{"compound": "CeW2Si2C", "space_group": "P4/mmm, No. 123", "method": "r²SCAN", "5d orbital population per Ce atom (occupied states)": 2.3, "mean energy of the filled cerium 5d states measured from the Fermi level [eV]": -3.49, "4f orbital population per Ce atom (occupied states)": 1.2, "mean energy of the filled cerium 4f states measured from the Fermi level [eV]": -0.57, "5d orbital population per W atom (occupied states)": 5.0, "mean energy of the filled tungsten 5d states measured from the Fermi level [eV]": -3.38}
{"compound": "Sr3Al2SbO9", "space_group": "P-3m1, No. 164", "method": "r²SCAN", "3p orbital population per Al atom (occupied states)": 0.7, "mean energy of the filled aluminum 3p states measured from the Fermi level [eV]": -4.05, "5s orbital population per Sb atom (occupied states)": 0.6, "mean energy of the filled antimony 5s states measured from the Fermi level [eV]": -8.54, "5p orbital population per Sb atom (occupied states)": 1.1, "mean energy of the filled antimony 5p states measured from the Fermi level [eV]": -5.17}
{"compound": "Zn2GeAs4", "space_group": "Pnma, No. 62", "method": "r²SCAN", "3d orbital population per Zn atom (occupied states)": 10, "occupied Zn 3d band center relative to the valence band maximum [eV]": -7.34, "4s orbital population per Ge atom (occupied states)": 1.4, "occupied Ge 4s band center relative to the valence band maximum [eV]": -9.41, "4p orbital population per Ge atom (occupied states)": 2.5, "4s orbital population per As atom (occupied states)": 1.7}
{"compound": "ZnN2H4Te", "space_group": "P21, No. 4", "method": "r²SCAN+rVV10", "5s orbital population per Te atom (occupied states)": 1.9, "occupied Te 5s band center relative to the valence band maximum [eV]": -10.76, "5p orbital population per Te atom (occupied states)": 5.1, "occupied Te 5p band center relative to the valence band maximum [eV]": -1.90}
{"compound": "Sc6As3P2Se", "space_group": "C2/m, No. 12", "method": "r²SCAN", "3d orbital population per Sc atom (occupied states)": 1.8, "mean energy of the filled scandium 3d states measured from the Fermi level [eV]": -3.06, "4s orbital population per As atom (occupied states)": 1.6, "mean energy of the filled arsenic 4s states measured from the Fermi level [eV]": -11.16, "4p orbital population per As atom (occupied states)": 4.1, "mean energy of the filled arsenic 4p states measured from the Fermi level [eV]": -3.02}
{"compound": "Sc2SiAs", "space_group": "Cmcm, No. 63", "method": "r²SCAN", "3d orbital population per Sc atom (occupied states)": 1.9, "mean energy of the filled scandium 3d states measured from the Fermi level [eV]": -2.28, "3p orbital population per Si atom (occupied states)": 3.1, "mean energy of the filled silicon 3p states measured from the Fermi level [eV]": -3.24, "4s orbital population per As atom (occupied states)": 1.6, "mean energy of the filled arsenic 4s states measured from the Fermi level [eV]": -10.94}
{"compound": "Ga2AlTe3", "space_group": "C2/m, No. 12", "method": "r²SCAN+rVV10", "5p orbital population per Te atom (occupied states)": 4.2, "occupied Te 5p band center relative to the valence band maximum [eV]": -2.65}
{"compound": "Cs3NaCa2F9", "space_group": "P-3m1, No. 164", "method": "r²SCAN", "5p orbital population per Cs atom (occupied states)": 5.9, "mean energy of the filled cesium 5p states measured from the Fermi level [eV]": -4.30, "2p orbital population per F atom (occupied states)": 5.7, "mean energy of the filled fluorine 2p states measured from the Fermi level [eV]": -0.69}
{"compound": "Ca2P6O17", "space_group": "P21, No. 4", "method": "r²SCAN", "3p orbital population per P atom (occupied states)": 1.2, "occupied P 3p band center relative to the valence band maximum [eV]": -5.80, "2p orbital population per O atom (occupied states)": 5.0, "occupied O 2p band center relative to the valence band maximum [eV]": -2.84}
{"compound": "Tl2U2O7", "space_group": "Imma, No. 74", "method": "r²SCAN", "5f orbital population per U atom (occupied states)": 2.5, "occupied U 5f band center relative to the valence band maximum [eV]": -1.96, "2p orbital population per O atom (occupied states)": 4.5, "occupied O 2p band center relative to the valence band maximum [eV]": -2.27}
{"compound": "Mg3Ag4", "space_group": "I4/mmm, No. 139", "method": "r²SCAN", "4d orbital population per Ag atom (occupied states)": 9.9, "mean energy of the filled silver 4d states measured from the Fermi level [eV]": -5.25}
{"compound": "3R-NbS2", "space_group": "R3m", "method": "r²SCAN+rVV10", "4d orbital population per Nb atom (occupied states)": 4.0, "3p orbital population per S atom (occupied states)": 4.4, "occupied S 3p band center relative to the valence band maximum [eV]": -2.98}
{"compound": "MgRh", "space_group": "C2/m", "method": "r²SCAN", "4d orbital population per Rh atom (occupied states)": 8.7, "mean energy of the filled rhodium 4d states measured from the Fermi level [eV]": -2.41}
{"compound": "Ti2V4Ga3N3", "space_group": "C2/c, No. 15", "method": "r²SCAN", "4p orbital population per Ga atom (occupied states)": 2.3, "mean energy of the filled gallium 4p states measured from the Fermi level [eV]": -3.42, "2p orbital population per N atom (occupied states)": 4.1, "mean energy of the filled nitrogen 2p states measured from the Fermi level [eV]": -6.13}
{"compound": "La2AgAu4Zn3", "space_group": "P-4m2", "method": "r²SCAN", "5d orbital population per La atom (occupied states)": 2.3, "mean energy of the filled lanthanum 5d states measured from the Fermi level [eV]": -2.54, "4f orbital population per La atom (occupied states)": 0.2, "mean energy of the filled lanthanum 4f states measured from the Fermi level [eV]": -1.95, "4d orbital population per Ag atom (occupied states)": 9.8, "mean energy of the filled silver 4d states measured from the Fermi level [eV]": -4.88}
{"compound": "RbAgPuSe3", "space_group": "Cmcm, No. 63", "method": "r²SCAN+rVV10", "4p orbital population per Rb atom (occupied states)": 6.0, "occupied Rb 4p band center relative to the valence band maximum [eV]": -10.72, "4d orbital population per Ag atom (occupied states)": 9.7, "occupied Ag 4d band center relative to the valence band maximum [eV]": -3.97, "6d orbital population per Pu atom (occupied states)": 2.4, "5f orbital population per Pu atom (occupied states)": 5.1}